DFT results

HSE06 hybrid DFT run on chalcopyrite MgSiAs2 in I-42d, interstitial Si (remark: further charges may be stable) finished: (2+/0) defect level above the top of the valence band = 0.62 eV, (2+/0) defect level below the bottom of the conduction band = 1.18 eV
HSE06 hybrid DFT run on CsAgB2F8 in R-3 finished: theoretical band gap = 6.04 eV
r²SCAN+rVV10 run on SrAgNa2Br5 in Cmc21 finished: avg. Bader charge (Na) = 0.88 e, avg. Bader charge (Ag) = 0.48 e, avg. Bader charge (Sr) = 1.58 e, avg. Bader charge (Br) = -0.76 e
DFT (PBEsol) run on Sn2Ni3Au2 in R-3m finished: min. optical phonon freq. at Γ (imag. as negative) = 65.22 cm-1, basal-plane resistivity due to electron-phonon scattering at room temperature = 10.22 μΩ cm, phonon-limited electrical resistivity ρc at room temperature = 18.30 μΩ cm, electron-phonon coupling parameter = 0.302, electron MFP at room temperature = 8.868 nm
r2SCAN meta-GGA run on EuHfP2O8 in C2/m finished: spontaneous magnetization = 0.49 T
r2SCAN meta-GGA run on ZrFe10Si2 in Immm finished: Zr 4d projected DOS at the Fermi level (states/eV per Zr atom) = 0.48, Fe 3d projected DOS at the Fermi level (states/eV per Fe atom) = 0.49, Si 3p projected DOS at the Fermi level (states/eV per Si atom) = 0.27
r2SCAN meta-GGA run on Co4Sc3P4 in Immm finished: formation energy per atom = -1.07 eV/atom
HSE06+SOC run on Ge/In0.125Al0.25Ga0.625As on GaAs(110) finished: VBM of Ge relative to In0.125Al0.25Ga0.625As = 0.654 eV, theoretical energy gap of Ge = 0.711 eV, theoretical energy gap of In0.125Al0.25Ga0.625As = 1.50 eV